First-principles data

Formula & Space group & observed & Method & Modulus of rigidity [GPa] & Elastic modulus (E) [GPa] & Poisson's ratio & D_calc [g/cm³] & Bulk modulus [GPa] & Universal elastic anisotropy index \\
\hline
Ni8As2P & C2/m, No. 12 & - & r2SCAN & 49.9 & 138 & 0.38 & 8.64 & 191 & 1.1 \\
α-sodium manganese dioxide & - & NaMnO2 (β, Pmmn): density = 4.2 g/cm³ & r²SCAN+U & 70.1 & 172 & 0.23 & 4.23 & 95.9 & 0.82 \\
Ag-Zn-Ga compound Ag7Zn3Ga2 & Fmmm, No. 69 & - & r2SCAN & 19.1 & 53.8 & 0.41 & 9.28 & 97.0 & 4.4 \\
lutetium zirconium oxide Lu2ZrO5 & Cmcm, No. 63 & - & r2SCAN & 57.4 & 154 & 0.34 & 7.24 & 159 & 1.5 \\